Calculated properties

compound	space group	method	result
HfAlGe (hafnium aluminum germanide)	Cmcm	r²SCAN	cell volume V (Z = 4) 212.3 Å³
TaO(AsO4)	Cmc21	HSE	cell volume V 442.7 Å³; number of formula units Z 4
Hg$_{2}$Cd$_{2}$ZnTe$_{5}$ (mercury cadmium zinc telluride)	I$\bar{4}$m2	r²SCAN+rVV10	cell volume V 665.6 Å³; number of formula units Z 2
intermetallic ZrPt$_{6}$Zn$_{5}$	Cmmm	r²SCAN	cell volume V 357.0 Å³; number of formula units Z 2
CSi$_{7}$	R3	GFN1-xTB (tight binding)	cell volume V (hexagonal axes, 24 atoms) 416.0 Å³
Cd$_{4}$ZnHgSe$_{6}$ (cadmium zinc mercury selenide)	Cm	r²SCAN	cell volume V (Z = 2) 668.6 Å³; volume per atom 27.86 Å³
GeBi$_{2}$Te$_{4}$	R$\bar{3}$m	rVV10	cell volume V (hexagonal axes, Z = 3) 712.3 Å³
VOF	Fdd2	r²SCAN+U	cell volume V (Z = 16) 483.4 Å³
TaIr	Cmcm	HSE	cell volume V 131.1 Å³; number of formula units Z 4; volume per atom 16.38 Å³
TlRb$_{2}$SbCl$_{6}$	P2$_{1}$/c	r²SCAN+rVV10	cell volume V 646.0 Å³; number of formula units Z 2
α-quartz SiO2	P3221	PBE+D3	cell volume V (Z = 3) 112.4 Å³
SrMgZn$_{2}$F$_{8}$ (strontium magnesium zinc fluoride)	Cmmm	r²SCAN	cell volume V (Z = 2) 312.8 Å³; volume per atom 13.03 Å³